Computed values

At the r2SCAN level, a (101̄4)-oriented MoBO₃ surface (space group R3̄c) shows a surface energy of 1.2 J/m2.
At the r2SCAN+rVV10 level, a (112̄0)-oriented IrCo₄Ag₃ surface (space group P3m1) (thickness t = 6.7 Å) (remark: doubtful: it includes the strain energy of another functional's geometry) shows a surface energy of 1.8 J/m2.
At the r2SCAN+rVV10 level, the (106) surface plane of tellurite (TeO₂) shows a surface energy of 0.3 J/m2.
According to r2SCAN, a (102)-oriented PdPtS₂ surface (space group I4₁22) has a surface energy of 1.0 J/m2.